Simulation summary

TaNb₃ (Fm3̄m, No. 225) by r2SCAN → calculated electronic band gap Eg with SOC included 0.00 eV
SrCu₄Al₈ (I4/mmm, No. 139) by r2SCAN → L* (CIELAB colour) 85, CIE a* 0.00, CIELAB b* (+ yellow, − blue) -4, CIELAB chroma C* 4
Ba₂InPaO₆ (Fm3̄m, No. 225) by r2SCAN → E_above_hull 0.0 meV/atom, cohesion energy 6.13 eV per atom, theoretical density 7.39 g cm⁻³, E_form (SOC) -3.150 eV per atom
VWAl (P3m1, No. 156) by PBEsol+DMFT → largest long-lived d-shell local moment in the paramagnetic state 0.139 μB, largest instantaneous d-electron local moment 1.812 μB, quasiparticle mass renormalization 1.177
Ba₂AuZnSn₂ (P6̄m2, No. 187) by r2SCAN → electric field gradient Vzz at Ba -3.63 ×10²¹ V/m², EFG asymmetry parameter η at the Ba site 0.00, magnitude of the Ba quadrupole coupling constant 20.7 MHz, maximum barium nuclear quadrupole resonance (NQR) frequency 10.3 MHz, electric field gradient Vzz at Zn 8.74 ×10²¹ V/m², EFG asymmetry parameter η at the Zn site 0.00
WMo₂O₆ (P4₂/mnm, No. 136) by r2SCAN → enthalpy of formation -2.05 eV per atom
CaMg₁₄Si (Amm2, No. 38) by r2SCAN → interband imaginary permittivity ε″ at 0.5 eV 166, interband imaginary permittivity ε″ at 0.75 eV 106, interband imaginary permittivity ε″ at 1 eV 72, interband imaginary permittivity ε″ at 1.25 eV 45, interband imaginary permittivity ε″ at 1.5 eV 29, interband imaginary permittivity ε″ at 2 eV 13
BaYZn3GaO7 (P63mc) by r2SCAN → largest electronic linear electro-optic coefficient r^el 0.58 pm/V
CaGe₂S₄ (Pnma, No. 62) by r2SCAN → valence-band separation Ev1 − Ev2 0.10 eV
Pnma CoB(110) on Pm-3m BaSnO3(100) by r²SCAN+rVV10 → minimum interfacial distance 1.39 Å, interface dipole 1.26 eV
LaPd₅Ga₂ (Immm, No. 71) by r2SCAN → interband imaginary permittivity ε″ at 3 eV 11, interband imaginary permittivity ε″ at 5 eV 5.3
Co₄PtNi₅ (C2/m, No. 12) by r2SCAN → magnetization M 1.14 μB per atom
Ca₂Ag₂Al (Immm, No. 71) by r2SCAN → electric field gradient Vzz at Al 0.97 ×10²¹ V/m², EFG asymmetry parameter η at the Al site 0.32, magnitude of the Al quadrupole coupling constant 3.44 MHz, maximum aluminum nuclear quadrupole resonance (NQR) frequency 1.01 MHz
Ni(NH₃)₄(SCN)₂ (C2/m, No. 12) by HSE06 → calculated energy band gap 5.10 eV
cesium hydroxide (Cmc2₁, No. 36) by r²SCAN+D4 → a-axis lattice constant 4.316 Å, b-axis lattice constant 11.379 Å, lattice parameter c 4.474 Å
Ca3Ni2Ga9 (Immm) by r2SCAN → bare conduction-electron plasma energy Ep 3.66 eV, smallest eigenvalue of the unscreened plasma frequency tensor 3.26 eV, lowest bulk plasmon energy 14.12 eV, quasi-static Q_LSPR (−ε1/ε2) at 633 nm 0.15, total solar absorptance of an opaque surface 39 %, daylight transmission at 10 nm thickness 22 %
CaScGa₃ (Cmcm, No. 63) by r2SCAN → L* (CIELAB colour) 74, CIE a* 1, CIELAB b* (+ yellow, − blue) 4, CIELAB chroma C* 4
ZrV (P4/nmm, No. 129) by r2SCAN → Drude plasma frequency 3.30 eV, Fermi velocity vF (rms) 2.91 ×10⁵ m/s, bulk resistivity × electron mean free path 15.0 ×10⁻¹⁶ Ω m², minimum plasma frequency 3.06 eV, maximum plasma energy ħω_p 3.72 eV, best-axis ρλ 11.9 ×10⁻¹⁶ Ω m²
BeZnGe2As4 (I-42m), Ni on Zn's site, in the growth that favours it most by r²SCAN with HSE06 band edges → defect formation energy ΔHD,q (q = +2, EF = EV) 1.53 eV, defect formation energy ΔHD,q (q = +1, EF = EV) 0.81 eV, defect formation energy ΔHD,q (q = 0, EF = EV) 0.81 eV, defect formation energy ΔHD,q (q = -1, EF = EV) 1.44 eV, defect formation energy ΔHD,q (q = -2, EF = EV) 2.55 eV
Sc₃Pd₄ (R3̄, No. 148) by r2SCAN → volume-normalised absorption cross-section of a small spherical particle in water over 400–700 nm 19 μm²/μm³, volume-normalised absorption cross-section of a small spherical particle in water over 700–1350 nm 6.9 μm²/μm³
La₄AsS₂ (Cmcm, No. 63) by r²SCAN+rVV10 → calculated energy band gap 0.00 eV
CaRhGa3 (I4mm), (100) surface, 12.6 Å film by r2SCAN (remark: doubtful: the cell's symmetry or starting geometry may have kept it from a lower structure) → extent of the slab's atomic coordinates along the surface normal 12.24 Å
C₁₀H₁₅N₃O₈ (P1, No. 1) by rVV10 → enthalpy of formation -0.60 eV per atom
cobalt(III) sulfide (R3̄c, No. 167) by r2SCAN → modulus of rigidity 96.7 GPa, Young modulus 237 GPa, Poisson ratio 0.23, theoretical density 5.10 g cm⁻³, B 144 GPa, universal anisotropy 0.33; vs expt.: Co2S3 (phase not stated): density 4.8 g/cm³
Ti6PdAs2 (P-62m) by r2SCAN → wavelength of the dip in R(λ) 440 nm, reflectance at the dip 49 %
LiBa₅GaN₃F₅ (Pnma, No. 62) by r²SCAN + SOC → VB spin splitting 0.00 meV, spin-splitting coefficient αVB 0.00 eV Å, SOC-induced conduction-band spin splitting 0.00 meV, conduction band spin splitting parameter αc 0.00 eV Å
Zr₃Pd₂PtIn₃ (P6̄2m, No. 189) by r2SCAN → volume-normalised absorption cross-section of a small spherical particle in water over 400–700 nm 13 μm²/μm³, volume-normalised absorption cross-section of a small spherical particle in water over 700–1350 nm 3.4 μm²/μm³
germanium telluride (100) [Fm3̄m] contacted by ZrRu (110) [Pm3̄m] by r²SCAN+rVV10 with HSE06 band edges (remark: this method failed a lab check: a barrier's change between two metals on one substrate) → ΦBn 0.37 eV, ΦBp -0.09 eV
SnGe₁₁Si₄ (P1, No. 1), neutral Ge vacancy (V_Ge) (site 7 of 11), 32-atom host supercell by r2SCAN → mean radial displacement of the defect's first coordination shell (positive outward) -0.077 Å, maximum host-atom displacement 0.370 Å
Na₂InAlSn₄ (P2₁, No. 4), temperature: 300 by Boltzmann equation in PET-MAD, on a structure that the potential relaxed and DFT didn't → MLIP-BTE ⟨κ_lat⟩ at 300 K 0.65 W/m·K, lattice thermal conductivity (LTC) along the highest-LTC direction, MLFF-based BTE, 300 K 0.74 W/m·K, lowest directional lattice thermal conductivity at 300 K from the Boltzmann transport equation with a machine-learning interatomic potential 0.56 W/m·K, MLIP-based Boltzmann-transport lattice thermal conductivity anisotropy (highest/lowest direction) at 300 K 1.32, orientation-averaged phonon thermal conductivity at 300 K excluding phonon-isotope scattering (BTE with MLIP force constants) 0.65 W/m·K, mean relative phonon linewidth at 300 K (BTE, machine-learning potential) 4.46 %
Ra4ThMo2O12 (R-3m) by r2SCAN → theoretical density 8.35 g cm⁻³, decomposition energy (negative if stable) 16 meV/atom, cohesion energy 5.94 eV per atom
CdGeO3 perovskite (Pnma) by r²SCAN shifted to the HSE06 gap → RI (long-wavelength limit) 2.05, optical dielectric constant 4.18, 589 nm refractive index 2.09, static electronic birefringence 0.008, birefringence Δn at 589 nm 0.007, V-number 32